Computed values

NiZnGe (nickel zinc germanide) [Imma] | hybrid DFT (HSE06) | unit cell volume (12 atoms) 178.7 Å³ | volume per atom 14.89 Å³
disodium metasilicate (Na<sub>2</sub>SiO<sub>3</sub>) [Cmc2<sub>1</sub>] | DFT (PBEsol) | volume of the unit cell 310.3 Å³ | number of atoms in the cell 24
Sc<sub>3</sub>CoAl<sub>3</sub>Ga<sub>2</sub> intermetallic [P-62m] | GAM | cell volume V (Z = 1) 152.5 Å³
ScHf2NbC4 [P2/m] | PET-OMAD-S (machine-learned potential) | unit cell volume 94.81 Å³ | number of atoms in the cell 8 | volume per atom 11.85 Å³
Sc<sub>2</sub>MnVO<sub>6</sub> (scandium manganese vanadium oxide) [R3] | DFT (r2SCAN) | conventional cell volume (hexagonal axes) 327.4 Å³ | number of formula units Z 3 | volume per atom 10.91 Å³
ZnY6Ag [P-6m2] | DFT (r2SCAN) | volume of the conventional unit cell 218.4 Å³ | number of atoms in the cell 8
LiZn2GaO4 [I-42m] | DFT (r2SCAN) | volume of the unit cell (16 atoms) 180.3 Å³ | volume per atom 11.27 Å³
Sc2TeS [R3m] | DFT (r2SCAN) | cell volume (hexagonal axes) 253.4 Å³ | number of formula units Z 3
La4PtZn2Pd [Pmm2] | DFT (r2SCAN) | unit cell volume 212.3 Å³ | number of formula units Z 1
Ir<sub>2</sub>Zn<sub>5</sub> intermetallic [C2/c] | DFT (r2SCAN) | cell volume V (28 atoms) 392.0 Å³
CoGa<sub>2</sub>Al<sub>6</sub> intermetallic [Immm] | MACE-MPA-0 (machine-learned potential) | volume of the unit cell (Z = 2) 307.8 Å³
Na<sub>4</sub>H<sub>3</sub>F [Pm-3m] | DFT (PBE) | unit cell volume (Z = 1) 110.5 Å³
C<sub>8</sub>H<sub>7</sub>Cl<sub>4</sub>N<sub>2</sub>O<sub>2</sub> [P2<sub>1</sub>/m] | HSE06+D3(BJ) | unit cell volume (46 atoms) 548.0 Å³
BaNi<sub>3</sub>O<sub>6</sub> (barium nickel oxide) [P-31m] | r2SCAN+rVV10 | volume of the unit cell 126.8 Å³ | number of atoms in the cell 10
CoPd<sub>4</sub>Pt<sub>3</sub> intermetallic [C2/m] | DFT (r2SCAN) | unit cell volume (16 atoms) 236.0 Å³
Ag<sub>6</sub>AsPO<sub>8</sub> [R3] | MACE-MPA-0 (machine-learned potential) | volume of the conventional unit cell (hexagonal axes) 719.6 Å³ | number of formula units Z 3
NiPdGe<sub>2</sub> (nickel palladium germanide) [P2<sub>1</sub>/m] | hybrid DFT (HSE06) | conventional cell volume (8 atoms) 114.0 Å³
Cs<sub>2</sub>NaNdF<sub>6</sub> (cesium sodium neodymium fluoride) [Fm-3m] | DFT (r2SCAN) | volume of the conventional unit cell 774.4 Å³ | number of formula units Z 4 | volume per atom 19.36 Å³
YNb intermetallic [Pm-3m] | LAK | unit cell volume (Z = 1) 50.44 Å³ | volume per atom 25.22 Å³
Hg<sub>5</sub>MgS<sub>4</sub>Te<sub>2</sub> [P3m1] | DFT (r2SCAN) | unit cell volume 341.2 Å³ | number of atoms in the cell 12
Mg<sub>3</sub>RhSn intermetallic [Cmcm] | DFT (r2SCAN) | volume of the unit cell 388.2 Å³ | number of atoms in the cell 20
O3-NaCoO2 [R-3m] | SevenNet-l3i5 (machine-learned potential) | unit-cell volume (hexagonal axes, 12 atoms) 118.3 Å³
LaGaOSe2 [Pca21] | DFT (PBEsol) | unit cell volume 424.7 Å³ | number of atoms in the cell 20
Co<sub>3</sub>ZrO<sub>5</sub> (cobalt zirconium oxide) [P2<sub>1</sub>/c] | r2SCAN+U+rVV10 | conventional cell volume (72 atoms) 775.4 Å³ | volume per atom 10.77 Å³